First-principles data

Within DFT (r2SCAN), CeCuSe2 [P21/c] is found to have a band centre from the valence band top (filled shells, Se 4p) of -3.43 eV.

Within r²SCAN+rVV10, K2ScHBr6 [P-1] is found to have a band centre from the valence band top (filled shells, Br 4p) of -1.35 eV.

Within r²SCAN+U, RbCoPuCl6 [P312] is found to have a band centre from the valence band top (filled shells, Pu 5f) of -0.56 eV, an electrons per atom (filled shells, Cl 3p) of 5.5 and a band centre from the valence band top (filled shells, Cl 3p) of -2.78 eV.

RbH2SBr [Pmma] was studied in r²SCAN+rVV10, where its band centre from the valence band top (filled shells, Br 4p) equals -0.50 eV.

Within r²SCAN+rVV10, Tl2BiAsTe4 [P2/m] is found to have a band centre from the valence band top (filled shells, Te 5s) of -11.06 eV, an electrons per atom (filled shells, Te 5p) of 4.3 and a band centre from the valence band top (filled shells, Te 5p) of -2.53 eV.

Within r²SCAN+rVV10, Cs2SnI5Cl [I4mm] is found to have a band centre from the valence band top (filled shells, I 5p) of -1.36 eV, an electrons per atom (filled shells, Cl 3p) of 5.5 and a band centre from the valence band top (filled shells, Cl 3p) of -2.40 eV.

Within r²SCAN+U, RbK2NpBr6 [P21/c] is found to have a band centre from the valence band top (filled shells, Np 5f) of -0.31 eV, an electrons per atom (filled shells, Br 4p) of 5.6 and a band centre from the valence band top (filled shells, Br 4p) of -2.34 eV.

Within r²SCAN+rVV10, Cs2YCuI6 [C2/m] is found to have a band centre from the valence band top (filled shells, I 5p) of -2.27 eV.

Within r²SCAN+rVV10, CsAgB2Cl8 [P-3] is found to have a band centre from the valence band top (filled shells, Cl 3p) of -2.49 eV.

Within r²SCAN+rVV10, Sb2Te3 [P-3m1] is found to have a band centre from the valence band top (filled shells, Te 5p) of -2.85 eV.

Within r²SCAN+U+rVV10, MnInIBr4 [C2/m] is found to have a band centre from the valence band top (filled shells, I 5p) of -1.26 eV, an electrons per atom (filled shells, Br 4p) of 5.4 and a band centre from the valence band top (filled shells, Br 4p) of -1.93 eV.

KCeBr3 [C2/m] was studied in r²SCAN+U, where its band centre from the valence band top (filled shells, Br 4p) equals -4.39 eV.

C20H13ClS [P-1] was studied in r²SCAN+rVV10, where its band centre from the valence band top (filled shells, Cl 3p) equals -4.01 eV.

Within r²SCAN+rVV10, CaHgGa2Cl8 [R-3] is found to have a band centre from the valence band top (filled shells, Cl 3p) of -3.61 eV.

AgGa2AsSe2 [I-4m2] was studied in r²SCAN+rVV10, where its band centre from the valence band top (filled shells, As 4s) equals -11.27 eV, its electrons per atom (filled shells, As 4p) equals 3.7, its band centre from the valence band top (filled shells, As 4p) equals -3.41 eV, its electrons per atom (filled shells, Se 4p) equals 4.6 and its band centre from the valence band top (filled shells, Se 4p) equals -3.24 eV.

Fr2SnPoS2 [C2/m] was studied in r²SCAN+rVV10, where its band centre from the valence band top (filled shells, S 3p) equals -2.12 eV.

Tl2PtBr4Cl2 [C2/m] was studied in r²SCAN+rVV10, where its band centre from the valence band top (filled shells, Br 4p) equals -1.75 eV, its electrons per atom (filled shells, Cl 3p) equals 5.4 and its band centre from the valence band top (filled shells, Cl 3p) equals -2.13 eV.

KAuThSe3 [Cmcm] was studied in r²SCAN+rVV10, where its band centre from the valence band top (filled shells, Th 5f) equals -1.28 eV, its electrons per atom (filled shells, Se 4p) equals 4.6 and its band centre from the valence band top (filled shells, Se 4p) equals -2.28 eV.

Within DFT (r2SCAN), LuAgS2 [I41/amd] is found to have a band centre from the valence band top (filled shells, S 3p) of -3.72 eV.

Ag2InGaTe4 [I-42m] was studied in r²SCAN+rVV10, where its band centre from the valence band top (filled shells, Ga 4s) equals -7.42 eV, its electrons per atom (filled shells, Ga 4p) equals 1.9, its electrons per atom (filled shells, Te 5s) equals 1.7, its band centre from the valence band top (filled shells, Te 5s) equals -11.50 eV, its electrons per atom (filled shells, Te 5p) equals 4.5 and its band centre from the valence band top (filled shells, Te 5p) equals -2.85 eV.

Within r²SCAN+rVV10, MnAs4S7 [C2/m] is found to have a band centre from the valence band top (filled shells, S 3p) of -3.34 eV.

InSeCl [P21/c] was studied in r²SCAN+rVV10, where its band centre from the valence band top (filled shells, Cl 3p) equals -2.69 eV.

Within r²SCAN+rVV10, USI3 [Imma] is found to have a band centre from the valence band top (filled shells, I 5p) of -1.55 eV.

KAgYCl5 [C2/c] was studied in r²SCAN+rVV10, where its band centre from the valence band top (filled shells, Cl 3p) equals -2.29 eV.

ZrTe4Cl6 [P-1] was studied in r²SCAN+rVV10, where its band centre from the valence band top (filled shells, Cl 3p) equals -2.23 eV.

Zn2NpI8 [C2/m] was studied in r²SCAN+rVV10, where its band centre from the valence band top (filled shells, I 5p) equals -1.75 eV.

GaTeBr [Cmc21] was studied in r²SCAN+rVV10, where its band centre from the valence band top (filled shells, Te 5p) equals -2.09 eV, its electrons per atom (filled shells, Br 4p) equals 5.3 and its band centre from the valence band top (filled shells, Br 4p) equals -1.90 eV.

CsCmTe2 [R-3m] was studied in r²SCAN+rVV10, where its band centre from the valence band top (filled shells, Te 5s) equals -10.07 eV, its electrons per atom (filled shells, Te 5p) equals 4.8 and its band centre from the valence band top (filled shells, Te 5p) equals -1.51 eV.

KHgNbBr6 [P-31c] was studied in r²SCAN+rVV10, where its band centre from the valence band top (filled shells, Br 4p) equals -3.16 eV.

Within DFT (r2SCAN), SrCu2GeS4 [I-42m] is found to have a band centre from the valence band top (filled shells, S 3p) of -4.03 eV.

TlAuCl3 [C2/m] was studied in r²SCAN+rVV10, where its band centre from the valence band top (filled shells, Cl 3p) equals -2.63 eV.

NaBiCd2Cl8 [P2/m] was studied in r²SCAN+rVV10, where its band centre from the valence band top (filled shells, Cl 3p) equals -1.62 eV.